formula, symmetry, method, result, lab value
Li2(OH)Cl, No. 99, r2SCAN+rVV10, distance to the convex hull 6 meV/atom; cohesive energy Ec 3.80 eV per atom; theoretical density 1.96 g/cm³, -
C12H30N4O4, No. 2, r2SCAN+rVV10, distance to the convex hull 61 meV/atom; cohesive energy Ec 4.25 eV per atom; theoretical density 1.29 g/cm³, -
Pt2AuS4, No. 10, r2SCAN, distance to the convex hull 58 meV/atom; cohesive energy Ec 4.13 eV per atom; theoretical density 8.80 g/cm³; ΔEf with SOC -0.330 eV per atom, -
C5H16CrN2O4, No. 2, r2SCAN+rVV10, distance to the convex hull 122 meV/atom; cohesive energy Ec 4.15 eV per atom; theoretical density 1.68 g/cm³, -
Li3FeF6, No. 33, r2SCAN+U, distance to the convex hull 0.0 meV/atom; theoretical density 3.15 g/cm³, -
MnP2S6, R3, r2SCAN+rVV10, distance to the convex hull 41 meV/atom; cohesive energy Ec 3.64 eV per atom; theoretical density 2.73 g/cm³, -
Tl2Cu3(SeO3)6, No. 2, r2SCAN, distance to the convex hull 0.0 meV/atom; cohesive energy Ec 3.64 eV per atom; theoretical density 5.38 g/cm³; ΔEf with SOC -0.801 eV per atom, -
Al4GeO8, No. 12, r2SCAN, distance to the convex hull 16 meV/atom; cohesive energy Ec 6.11 eV per atom; theoretical density 3.99 g/cm³, Al4GeO8 (phase not stated): density 3.63 g/cm³
Na3LiU3S8, No. 166, r2SCAN, distance to the convex hull 44 meV/atom; cohesive energy Ec 4.68 eV per atom; theoretical density 4.82 g/cm³; ΔEf with SOC -1.692 eV per atom, -
RbAgAuBr6, No. 1, r2SCAN+rVV10, distance to the convex hull 82 meV/atom; cohesive energy Ec 2.45 eV per atom; theoretical density 4.83 g/cm³; ΔEf with SOC -0.591 eV per atom, -
Rb3UNp2Se6, No. 12, r2SCAN+rVV10, distance to the convex hull 0.0 meV/atom; cohesive energy Ec 4.62 eV per atom; theoretical density 6.24 g/cm³; ΔEf with SOC -1.665 eV per atom, -
Rb2NaNiF6, No. 139, r2SCAN+U, distance to the convex hull 0.0 meV/atom, -
SiAsH, No. 6, r2SCAN+rVV10, distance to the convex hull 29 meV/atom; cohesive energy Ec 3.45 eV per atom; theoretical density 3.32 g/cm³, -
YAgTe2O8, No. 82, r2SCAN, distance to the convex hull 75 meV/atom; cohesive energy Ec 4.33 eV per atom; theoretical density 6.09 g/cm³; ΔEf with SOC -1.468 eV per atom, -
Ba2La4Ti5O18, No. 160, r2SCAN, distance to the convex hull 54 meV/atom; cohesive energy Ec 6.77 eV per atom; theoretical density 6.24 g/cm³, -
Cu2ZrTeSeS, No. 12, r2SCAN, distance to the convex hull 44 meV/atom; cohesive energy Ec 4.38 eV per atom; theoretical density 5.45 g/cm³; ΔEf with SOC -0.834 eV per atom, -